Calculated properties

PBEsol+DMFT predicts that Fe4Al3Si (P4/mmm) has a Sommerfeld coefficient γ of 34.560 mJ/(mol K²).
r2SCAN meta-GGA gives ScFe4Si2 (Pnnm) an energy above the convex hull of 20 meV atom⁻¹, a cohesive energy (E_coh) of 4.96 eV atom⁻¹, a D(E_F) of 0.49 per eV per atom, an unrenormalized Sommerfeld coefficient γ_0 of 8.12 mJ/(mol K²) and a density of 5.84 g/cm^3.
PBEsol+DMFT predicts that Y2CoAl3 (Cm) has a Sommerfeld coefficient γ of 13.806 mJ/(mol K²).
PBEsol+DMFT gives HfV2B6 (P6/mmm) a Sommerfeld coefficient γ of 10.161 mJ/(mol K²).
PBEsol+DMFT predicts that MnFe4Co4Ni (P4mm) (ε_[110] = -1.5%, uniaxial) has a Sommerfeld coefficient γ of 124.9 mJ/(mol K²).
r2SCAN meta-GGA predicts that TiMnCoSn (F-43m) has an energy above the convex hull of 139 meV atom⁻¹, a cohesive energy (E_coh) of 4.15 eV atom⁻¹, a D(E_F) of 1.06 per eV per atom, an unrenormalized Sommerfeld coefficient γ_0 of 9.96 mJ/(mol K²), a density of 7.71 g/cm^3 and a formation energy per atom including spin-orbit coupling of -0.176 eV atom⁻¹.
r2SCAN meta-GGA gives Hf3Zr3CrBi2 (P-62m) an energy above the convex hull of 83 meV atom⁻¹, a cohesive energy (E_coh) of 5.08 eV atom⁻¹, a D(E_F) of 0.57 per eV per atom, an unrenormalized Sommerfeld coefficient γ_0 of 12.15 mJ/(mol K²), a density of 10.56 g/cm^3 and a formation energy per atom including spin-orbit coupling of -0.150 eV atom⁻¹.
r2SCAN meta-GGA predicts that Ca2Pd3Ga4 (Cmce) has an energy above the convex hull of 52 meV atom⁻¹, a cohesive energy (E_coh) of 3.79 eV atom⁻¹, a D(E_F) of 0.44 per eV per atom, an unrenormalized Sommerfeld coefficient γ_0 of 9.36 mJ/(mol K²) and a density of 6.82 g/cm^3.